DFT results

VW4Mo4 (space group Fmmm, No. 69) by r2SCAN → magnetic moment 0.00 μB/formula unit
Sr3Nb6Cl2F18 (space group P-3m1, No. 164) by r2SCAN → magnetic moment 0.00 μB/formula unit
Re2S3Te (space group P3m1, No. 156) by PBE+D3(BJ) (remark: another spin order may be lower) → magnetic moment 0.54 μB/formula unit
Zr3SiS4 (space group R-3m, No. 166) by r2SCAN → magnetic moment 0.00 μB/formula unit
Cs2Rb4O (space group I4/mmm, No. 139) by r2SCAN (remark: the magnetic order is undecided) → magnetic moment 0.48 μB/formula unit
Sr2BiTe2 (space group Pmn21, No. 31) by r2SCAN+rVV10 → magnetic moment 0.00 μB/formula unit
FeIr3Zn2 (space group Cmmm) by HSE06 (remark: other calculations of this phase find no net moment) → magnetic moment 4.46 μB/formula unit
K2MnCl4Br2 (space group I4/mmm, No. 139) by TM (remark: another spin order may be lower) → magnetic moment 3.00 μB/formula unit
FeAl2B2 (space group Fmmm) by r2SCAN → magnetic moment 0.00 μB/formula unit
Cs2GaNpBr6 (space group C2/m, No. 12) by r2SCAN+U → magnetic moment 4.0 μB/formula unit
ZrSnO4 (space group P2/c, No. 13) by r2SCAN+rVV10 → magnetic moment 0.00 μB/formula unit
MgPdF6 (space group R-3, No. 148) by r2SCAN → magnetic moment 0.00 μB/formula unit
L12 TmPt3 by PBEsol+SOC (remark: other calculations of this phase find no net moment) → magnetic moment 1.64 μB/formula unit
MnS6F2 (space group C2/m, No. 12) by rVV10 (remark: not the ground state) → magnetic moment 5.00 μB/formula unit
Li2MgVF6 (space group R3, No. 146) by r2SCAN+U → magnetic moment 3.0 μB/formula unit
Ba31CaTi7SiN32 (space group P1, No. 1) by HSEsol → magnetic moment 0.00 μB/formula unit
Ti2CSe (space group P63/mmc, No. 194) by r2SCAN → magnetic moment 0.00 μB/formula unit
strontium monofluorophosphate (space group P21/c, No. 14) by HSE06 → magnetic moment 0.00 μB/formula unit
HfNi3 (space group R-3m, No. 166) by r2SCAN+rVV10 → magnetic moment 0.00 μB/formula unit
α-calcium silicon nitride by r2SCAN → magnetic moment 0.00 μB/formula unit
Fe7Co4Ni3 (space group P4/mmm, No. 123) by r2SCAN+rVV10 (remark: another spin order may be lower) → magnetic moment 30.34 μB/formula unit
ScNi2Ge3 (space group I4/mmm) by PBEsol → magnetic moment 0.00 μB/formula unit
LiCoCl2 (space group R-3m, No. 166) by r2SCAN+rVV10 → magnetic moment 0.00 μB/formula unit
FeO2Br (space group C2/m, No. 12) by r2SCAN → magnetic moment 0.00 μB/formula unit
CePd2In (space group P63/mmc, No. 194) by PBE → magnetic moment 0.74 μB/formula unit
CuIn3P2Te2 (space group P-4m2, No. 115) by r2SCAN+rVV10 → magnetic moment 0.00 μB/formula unit
PbBe2TiO5 (space group R3m, No. 160) by r2SCAN → magnetic moment 0.00 μB/formula unit
protactinium tetrachloride (space group I41/a, No. 88) by r2SCAN+rVV10 → magnetic moment 1.0 μB/formula unit
FeMoO3 (space group R3c, No. 161) by r2SCAN+U (remark: the magnetic order is undecided) → magnetic moment 0.00 μB/formula unit
Ti4FeCo3 (space group Im-3m, No. 229) by r2SCAN (remark: another spin order may be lower) → magnetic moment 2.77 μB/formula unit
K2Ti2F4BrCl3 (space group I4mm, No. 107) by LDA (remark: another spin order may be lower) → magnetic moment 2.00 μB/formula unit
DyZnPO (space group R-3m, No. 166) by PBE (remark: other calculations of this phase find no net moment) → magnetic moment 4.96 μB/formula unit